First-principles data

Calculations on Pd$_2$Ni$_3$V$_2$ (C2/m, monoclinic) with DFT (r2SCAN) yield a formation energy relative to the convex hull of 71 meV per atom, a crystal binding energy relative to isolated atoms of 4.69 eV per atom, an electronic DOS g(E$_F$) of 0.68 per eV per atom, a γ$_{bare}$ of 11.20 mJ/(mol K²) and a ρ of 9.39 g cm⁻³.
Calculations on BiMnO$_5$As (P$\bar{1}$, triclinic) with r2SCAN+U yield a constant-volume heat capacity at 50 K of 32.8 J/(mol K), a constant-volume heat capacity at 100 K of 75.2 J/(mol K), a constant-volume heat capacity at 200 K of 126.4 J/(mol K), a constant-volume heat capacity at 298 K of 153.6 J/(mol K), a constant-volume heat capacity at 600 K of 184.8 J/(mol K) and a constant-volume heat capacity at 1000 K of 193.6 J/(mol K).
Calculations on Pt$_3$Pd$_3$V$_2$ (Fmmm, orthorhombic) with PBEsol+DMFT yield a Sommerfeld coefficient γ of 93.60 mJ/(mol K²).
With PBEsol+DMFT, we obtain for PdCo$_3$ (I4/mmm, tetragonal) a Sommerfeld coefficient γ of 145.52 mJ/(mol K²).
Calculations on Mn$_2$V$_9$ (C2/m, monoclinic) with DFT (r2SCAN) yield a formation energy relative to the convex hull of 16 meV per atom, a crystal binding energy relative to isolated atoms of 4.47 eV per atom, an electronic DOS g(E$_F$) of 1.04 per eV per atom, a γ$_{bare}$ of 27.1 mJ/(mol K²) and a ρ of 6.81 g cm⁻³.
With r2SCAN+rVV10, we obtain for BaInGe2Se6 (C2/c) a formation energy relative to the convex hull of 105 meV per atom, a crystal binding energy relative to isolated atoms of 3.68 eV per atom, an electronic DOS g(E$_F$) of 0.23 per eV per atom, a γ$_{bare}$ of 5.5 mJ/(mol K²) and a ρ of 5.14 g cm⁻³.
With DFT (r2SCAN), we obtain for infinite-layer SrCuO2 (P4/mmm) a vibrational entropy at 50 K of 4.8 J/(mol K), a vibrational entropy at 100 K of 22.8 J/(mol K), a vibrational entropy at 200 K of 63.2 J/(mol K), a vibrational entropy at 298 K of 95.2 J/(mol K), a vibrational entropy at 600 K of 159.2 J/(mol K) and a vibrational entropy at 1000 K of 208.8 J/(mol K).
Calculations on Sc2Te (Immm) with DFT (r2SCAN) yield a formation energy relative to the convex hull of 54 meV per atom, a crystal binding energy relative to isolated atoms of 4.31 eV per atom, an electronic DOS g(E$_F$) of 0.56 per eV per atom, a γ$_{bare}$ of 3.99 mJ/(mol K²), a ρ of 4.98 g cm⁻³ and a formation energy with SOC of -0.864 eV per atom.
Calculations on Sn$_3$GaSr$_4$ (Pmm2, orthorhombic) with DFT (r2SCAN) yield a formation energy relative to the convex hull of 15 meV per atom, a crystal binding energy relative to isolated atoms of 3.21 eV per atom, an electronic DOS g(E$_F$) of 0.27 per eV per atom, a γ$_{bare}$ of 5.04 mJ/(mol K²), a ρ of 4.74 g cm⁻³ and a formation energy with SOC of -0.740 eV per atom.
With r2SCAN+U, we obtain for Fe$_2$BiBa$_3$O$_9$ (P$\bar{3}$m1, trigonal) a formation energy relative to the convex hull of 28 meV per atom, an electronic DOS g(E$_F$) of 0.07 per eV per atom, a γ$_{bare}$ of 2.6 mJ/(mol K²), a ρ of 7.17 g cm⁻³ and a formation energy with SOC of -2.129 eV per atom.
With DFT (r2SCAN), we obtain for GaZn$_2$Ni$_3$ (P$\bar{3}$m1, trigonal) a formation energy relative to the convex hull of 5 meV per atom, a crystal binding energy relative to isolated atoms of 3.60 eV per atom, an electronic DOS g(E$_F$) of 0.55 per eV per atom, a γ$_{bare}$ of 7.80 mJ/(mol K²) and a ρ of 8.92 g cm⁻³.
With DFT (r2SCAN), we obtain for Mn$_4$WNb$_5$ (P4/mmm, tetragonal) a crystal binding energy relative to isolated atoms of 5.26 eV per atom, an electronic DOS g(E$_F$) of 0.54 per eV per atom, a γ$_{bare}$ of 12.7 mJ/(mol K²), a ρ of 9.74 g cm⁻³ and a formation energy with SOC of 0.047 eV per atom.
Calculations on Sn$_2$Zn$_2$AsP$_3$ (C2, monoclinic) with DFT (r2SCAN) yield a vibrational entropy at 50 K of 28.8 J/(mol K), a vibrational entropy at 100 K of 83.2 J/(mol K), a vibrational entropy at 200 K of 178.4 J/(mol K), a vibrational entropy at 298 K of 247.2 J/(mol K), a vibrational entropy at 600 K of 379.2 J/(mol K) and a vibrational entropy at 1000 K of 480.0 J/(mol K).
Calculations on Li$_2$CN$_2$ (I4/mmm, tetragonal) with DFT (r2SCAN) yield a constant-volume heat capacity at 50 K of 7.0 J/(mol K), a constant-volume heat capacity at 100 K of 25.0 J/(mol K), a constant-volume heat capacity at 200 K of 60.0 J/(mol K), a constant-volume heat capacity at 298 K of 80.0 J/(mol K), a constant-volume heat capacity at 600 K of 104.5 J/(mol K) and a constant-volume heat capacity at 1000 K of 115.0 J/(mol K).
With r2SCAN+rVV10, we obtain for KYGeS4 (P21) a constant-volume heat capacity at 50 K of 48.3 J/(mol K), a constant-volume heat capacity at 100 K of 99.4 J/(mol K), a constant-volume heat capacity at 200 K of 143.5 J/(mol K), a constant-volume heat capacity at 298 K of 158.9 J/(mol K), a constant-volume heat capacity at 600 K of 170.1 J/(mol K) and a constant-volume heat capacity at 1000 K of 172.9 J/(mol K).
Calculations on amorphous Nb67Ti20Pb13 oxide with r2SCAN+rVV10 (remark: a learned potential made the glass) yield a vibrational entropy S$_{vib}$ at 300 K of 2.45 k_B per atom and a vibrational zero-point energy of 69.6 meV per atom.